{"formula": "TiGeO4", "sg": "I-4m2, No. 119", "case": "(110) biaxial strain, ε = -3.6%", "xc": "HISS", "calculated smallest direct gap [eV]": 5.103, "strain energy per atom [meV per atom]": 27.82, "mean in-plane stress σ∥ (positive = tensile) [GPa]": -11.79}
{"formula": "LiGaBr4 (lithium gallium bromide)", "sg": "P21/c, No. 14", "xc": "r2SCAN+rVV10", "electron effective mass m* along a direction tilted 8° from the reciprocal axis a* [mₑ]": 0.43, "electron effective mass me* at 8° from c [mₑ]": 0.78, "electron m* (∥ b) [mₑ]": 0.79}
{"formula": "LaNi2Sn2 intermetallic", "sg": "P21/m, No. 11", "xc": "DFT (r2SCAN)", "interband part of Im ε(ω) at a photon energy of 3 eV": 9.7, "interband part of Im ε(ω) at a photon energy of 5 eV": 8.2}
{"formula": "Hf3Po2", "sg": "I4/mmm", "xc": "r2SCAN+rVV10", "ρλ along the worst axis [×10⁻¹⁶ Ω m²]": 108}
{"formula": "Sr5Ca3Mn7TiO24", "sg": "Cm, No. 8", "xc": "r2SCAN+U", "effective hole mass parallel to b [mₑ]": 1.1, "effective mass of holes in the a direction [mₑ]": 1.1}
{"formula": "Ca3Cu2Zn2As4 (calcium copper zinc arsenide)", "sg": "P-3m1, No. 164", "case": "copper vacancy (V_Cu), under the most favorable growth conditions for the defect", "xc": "r2SCAN with HSE06 band edges", "remark": "Its formation energy is below zero at every Fermi level, so either the crystal takes up this defect in bulk, or a competing phase that would limit it isn't listed", "formation energy for EF in the middle of the band gap [eV]": -0.44}
{"formula": "Pd5Al2Ge (palladium aluminum germanide)", "sg": "Pbam, No. 55", "xc": "DFT (r2SCAN)", "DOS at the Fermi level [per eV per atom]": 0.37}
{"formula": "film of HfIr3(110) [Pm-3m] on Bi(0001) [R-3m]", "xc": "r2SCAN+rVV10", "work per unit area to separate the interface into two free surfaces [J m⁻²]": 2.66, "minimum atom–atom distance between film and substrate [angstrom]": 2.66, "contact potential difference Φ(HfIr3) − Φ(Bi) [eV]": 0.56}
{"formula": "Ca2TiO(PO4)2", "sg": "Cc, No. 9", "xc": "DFT (r2SCAN)", "∂Eg/∂p [meV/GPa]": -15.1, "calculated volume deformation potential of the band gap aV [eV]": 1.54, "calculated dE_g^dir/d ln V [eV]": 1.54, "hydrostatic bulk modulus [GPa]": 102}
{"formula": "PbEu3I8", "sg": "P3m1", "xc": "hybrid DFT (HSE06)", "calculated bandgap [eV]": 2.22}
{"formula": "Ag2HgSiSeS3", "sg": "Pc, No. 7", "case": "(230) surface", "xc": "DFT (r2SCAN)", "remark": "perhaps lowered by a distortion", "specific surface energy [J m⁻²]": 0.21}
{"formula": "Cu2GaBSe4", "sg": "I-4", "case": "at 300 K", "xc": "DFT (r2SCAN)", "lattice contribution to the thermal conductivity parallel to a [W/(m K)]": 5.2, "phonon thermal conductivity along b [W/(m K)]": 5.2, "phonon thermal conductivity parallel to c [W/(m K)]": 5.7}